Calculated properties

Al7Ge2P7 (space group R3m, rhombohedral) by r2SCAN+rVV10 -> unit cell volume (hexagonal axes, 48 atoms) 997.9 Å³
MgZn2O3 (space group Cc) by MACE-MPA-0 (machine-learned potential) -> conventional cell volume 295.6 Å³, number of formula units Z 4
ZrRh2Ag (space group P4/mmm, tetragonal) by HSE12s -> cell volume 63.12 Å³, number of atoms in the cell 4
Sr2OsH6 (space group Fm-3m, cubic) by PET-OMAD-S (machine-learned potential) -> cell volume (36 atoms) 429.7 Å³, volume per atom 11.94 Å³
In2Ga5As7 (space group P1, triclinic) by DFT-r2SCAN -> volume of the unit cell 340.1 Å³, number of atoms in the cell 14
Ti3RhN (space group Pm-3m, cubic) by DFT-r2SCAN -> volume of the unit cell 67.50 Å³, number of formula units Z 1
ZnRuPBi (space group R3m, rhombohedral) by DFT-PBE -> unit cell volume (hexagonal axes) 241.5 Å³, number of atoms in the cell 12
Hf2CB (space group P4/nmm, tetragonal) by DFT (LDA) -> volume of the conventional unit cell 101.4 Å³, number of formula units Z 2
CoPdCu2N (space group P4/mmm, tetragonal) by MACE-MPA-0 (machine-learned potential) -> unit-cell volume 56.75 Å³, number of atoms in the cell 5, volume per atom 11.35 Å³
HgIn2PbI4 (space group C2/m) by DFT-r2SCAN -> unit cell volume 632.0 Å³, number of formula units Z 2
cubic Laves phase LaRu2 by HSE06+D3 -> cell volume (24 atoms) 425.8 Å³, volume per atom 17.74 Å³
Ga2AlBN4 (space group P-42m) by DFT-r2SCAN -> cell volume 76.91 Å³, number of formula units Z 1
LiCaP (space group P-62m, hexagonal) by DFT-r2SCAN -> unit cell volume 174.9 Å³, number of formula units Z 3
LaPt4CuGa2 (space group R-3m, rhombohedral) by PET-OMat-S (machine-learned potential) -> unit-cell volume (hexagonal axes, 24 atoms) 427.6 Å³
Cs4KTl3Br8 (space group R-3m, rhombohedral) by r2SCAN+rVV10 -> unit-cell volume (hexagonal axes) 1967 Å³, number of formula units Z 3, volume per atom 40.98 Å³
LaY2Si (space group P-3m1, trigonal) by DFT-r2SCAN -> conventional cell volume 132.2 Å³, number of atoms in the cell 4
TiWSiO7 (space group P21, monoclinic) by DFT-r2SCAN -> cell volume 664.8 Å³, number of atoms in the cell 40, volume per atom 16.62 Å³
YCuAuSi2 (space group I-4m2) by DFT-r2SCAN -> unit-cell volume (Z = 2) 169.6 Å³
SrGaAs (space group P3m1, trigonal) by PET-OMAD-S (machine-learned potential) -> cell volume 75.21 Å³, number of atoms in the cell 3
Ca3Ga3Al2 (space group Cmcm, orthorhombic) by DFT-r2SCAN -> cell volume V 724.8 Å³, number of atoms in the cell 32
MnMoH (space group P3m1, trigonal) by PET-OMat-S (machine-learned potential) -> volume of the conventional unit cell 28.83 Å³, number of formula units Z 1, volume per atom 9.611 Å³
Ga2AlSb3 (space group Imm2, orthorhombic) by DFT (LDA) -> unit cell volume (Z = 2) 335.9 Å³
InNaO (space group P4/mmm, tetragonal) by SevenNet-0 (machine-learned potential) -> unit cell volume 52.16 Å³, number of atoms in the cell 3
Pt3PdS8 (space group R-3m, rhombohedral) by rev-vdW-DF2 -> cell volume (hexagonal axes, Z = 3) 713.0 Å³